ReSb5O12(SO4)4 (P1)
functional: r2SCAN+rVV10
volume of the conventional unit cell: 461.3 Å³
number of atoms in the cell: 38

FeNbTe<sub>3</sub> (P2<sub>1</sub>/m)
functional: r2SCAN+rVV10
volume of the conventional unit cell: 267.9 Å³
number of atoms in the cell: 10